Task: estimate the r2SCAN+rVV10 and r2SCAN result for Ba2SrB2S6 (C2/m).
Answer: electron Frohlich coupling 2.96, electron polaron binding 79 meV, electron polaron mass 1.5 m_e, hole Frohlich coupling 3.30, hole polaron binding 88 meV and hole polaron mass 2.1 m_e

Q: What does r2SCAN+rVV10 and r2SCAN give for tungsten tetrachloride oxide (I4)?
A: The electron Frohlich coupling is 2.11, the electron polaron binding is 106 meV, the electron polaron mass is 3.8 m_e, the hole Frohlich coupling is 4.02 and the mean longitudinal polar phonon is 47 meV.

Q: What does r²SCAN give for tetragonal scheelite bismuth vanadium tetraoxide?
A: The electron Frohlich coupling is 3.03, the electron polaron binding is 158 meV, the electron polaron mass is 2.8 m_e, the hole Frohlich coupling is 2.92, the hole polaron binding is 155 meV and the hole polaron mass is 2.6 m_e.

Q: What does r²SCAN give for northupite (Na3Mg(CO3)2Cl)?
A: The electron Frohlich coupling is 3.34, the electron polaron binding is 188 meV, the electron polaron mass is 1.2 m_e, the hole Frohlich coupling is 15.2 and the mean longitudinal polar phonon is 54 meV.

Q: What does r²SCAN give for SrCa2BN3 (P4/mmm)?
A: The electron Frohlich coupling is 1.42, the electron polaron binding is 81 meV, the electron polaron mass is 0.51 m_e, the hole Frohlich coupling is 2.07, the hole polaron binding is 122 meV and the hole polaron mass is 1.6 m_e.

Task: estimate the r²SCAN result for 6H-zinc monoselenide.
Answer: electron Frohlich coupling 0.378, electron polaron binding 12 meV, electron polaron mass 0.14 m_e, hole Frohlich coupling 0.867, hole polaron binding 27 meV and hole polaron mass 0.99 m_e

Q: What does r²SCAN give for BaCaGaF7 (P2/c)?
A: The electron Frohlich coupling is 4.70, the electron polaron binding is 207 meV, the electron polaron mass is 1.9 m_e and the mean longitudinal polar phonon is 41 meV.

Q: What does r²SCAN give for lithium hexafluorostannate (P42/mnm)?
A: The electron Frohlich coupling is 4.25, the electron polaron binding is 276 meV, the electron polaron mass is 2.2 m_e, the hole Frohlich coupling is 8.74 and the mean longitudinal polar phonon is 61 meV.

Task: estimate the r²SCAN result for rubidium metatitanate (Cmce).
Answer: electron Frohlich coupling 7.73 and mean longitudinal polar phonon 38 meV

Task: estimate the r²SCAN result for BaBeSiO4 (Cm).
Answer: electron Frohlich coupling 3.03, electron polaron binding 168 meV, electron polaron mass 0.97 m_e, hole Frohlich coupling 6.43 and mean longitudinal polar phonon 53 meV

Task: estimate the r2SCAN+rVV10 and r2SCAN result for Zn2GeTe4 (I-42m).
Answer: electron Frohlich coupling 0.326, electron polaron binding 7.2 meV, electron polaron mass 0.47 m_e, hole Frohlich coupling 0.428, hole polaron binding 9.4 meV and mean longitudinal polar phonon 22 meV

Q: What does r²SCAN give for LaGaOS2 (Pbcm)?
A: The electron Frohlich coupling is 2.16, the electron polaron binding is 80 meV, the electron polaron mass is 1.4 m_e, the hole Frohlich coupling is 3.47, the hole polaron binding is 132 meV and the mean longitudinal polar phonon is 36 meV.

Task: estimate the r²SCAN result for Na2Mg2FeH8 (Pbam).
Answer: electron Frohlich coupling 3.08, electron polaron binding 208 meV, hole Frohlich coupling 8.58 and mean longitudinal polar phonon 64 meV

Q: What does r²SCAN give for Al2WO6 (P-31m)?
A: The electron Frohlich coupling is 3.21, the electron polaron binding is 335 meV, the hole Frohlich coupling is 2.10, the hole polaron binding is 216 meV and the hole polaron mass is 1.6 m_e.